Computed values

r²SCAN+rVV10 predicts that Bi3Sc4Se in #65 has a cohesive energy of 4.47 eV atom⁻¹, a DOS(EF) of 0.33 per eV per atom, a band-structure Sommerfeld coefficient γ_band of 6.32 mJ/(mol K²), a density ρ of 7.32 g cm⁻³ and an E_form (SOC) of -1.057 eV atom⁻¹.
r²SCAN predicts that Ag5SnSr6 in #65 has an E_hull of 74 meV atom⁻¹, a cohesive energy of 2.70 eV atom⁻¹, a DOS(EF) of 0.60 per eV per atom, a band-structure Sommerfeld coefficient γ_band of 16.8 mJ/(mol K²), a density ρ of 5.40 g cm⁻³ and an E_form (SOC) of -0.330 eV atom⁻¹.
PBEsol+DMFT gives Co2Ga2Ge in #164 (ε_biax = +2% in the (0001) plane) an electronic heat capacity coefficient of 10.845 mJ/(mol K²).
r²SCAN gives MgNbOsAl in F-43m a S_vib at 50 K of 6.4 J/(mol K), a S_vib at 100 K of 27.2 J/(mol K), a S_vib at 200 K of 70.8 J/(mol K), a S_vib at 298 K of 104.4 J/(mol K), a S_vib at 600 K of 169.6 J/(mol K) and a S_vib at 1000 K of 219.6 J/(mol K).
r²SCAN gives BiMg6Pd2 in #71 an E_hull of 90 meV atom⁻¹, a cohesive energy of 2.66 eV atom⁻¹, a DOS(EF) of 0.36 per eV per atom, a band-structure Sommerfeld coefficient γ_band of 7.65 mJ/(mol K²), a density ρ of 4.92 g cm⁻³ and an E_form (SOC) of -0.346 eV atom⁻¹.
r²SCAN predicts that CsH4N2O2P in #96 has a CV at 50 K of 40 J/(mol K), a CV at 100 K of 66 J/(mol K), a CV at 200 K of 99 J/(mol K), a CV at 298 K of 127 J/(mol K), a CV at 600 K of 176 J/(mol K) and a CV at 1000 K of 204 J/(mol K).
r²SCAN predicts that In4Lu5Pd2 in #55 has an E_hull of 0.0 meV atom⁻¹, a cohesive energy of 4.33 eV atom⁻¹, a DOS(EF) of 0.50 per eV per atom, a band-structure Sommerfeld coefficient γ_band of 12.9 mJ/(mol K²) and a density ρ of 10.21 g cm⁻³.
PBEsol+DMFT predicts that a free-standing 2D crystal of MnS6V2 in #12 (number of layers: 1) has an electronic heat capacity coefficient of 31.104 mJ/(mol K²).
r²SCAN+rVV10 predicts that Ba2NiP2 in C2/m has an E_hull of 119 meV atom⁻¹, a cohesive energy of 4.29 eV atom⁻¹, a DOS(EF) of 0.58 per eV per atom, a band-structure Sommerfeld coefficient γ_band of 6.80 mJ/(mol K²) and a density ρ of 5.27 g cm⁻³.
r²SCAN predicts that Ga2InSc8 in #71 has an E_hull of 82 meV atom⁻¹, a cohesive energy of 4.02 eV atom⁻¹, a DOS(EF) of 0.58 per eV per atom, a band-structure Sommerfeld coefficient γ_band of 15.1 mJ/(mol K²) and a density ρ of 4.18 g cm⁻³.
r²SCAN gives InPtRhZr in #119 an E_hull of 38 meV atom⁻¹, a cohesive energy of 5.67 eV atom⁻¹, a DOS(EF) of 0.17 per eV per atom, a band-structure Sommerfeld coefficient γ_band of 1.64 mJ/(mol K²), a density ρ of 12.11 g cm⁻³ and an E_form (SOC) of -0.861 eV atom⁻¹.
r²SCAN+rVV10 predicts that Bi2SbSc4Se in #10 has an E_hull of 34 meV atom⁻¹, a cohesive energy of 4.58 eV atom⁻¹, a DOS(EF) of 0.32 per eV per atom, a band-structure Sommerfeld coefficient γ_band of 6.08 mJ/(mol K²), a density ρ of 6.72 g cm⁻³ and an E_form (SOC) of -1.145 eV atom⁻¹.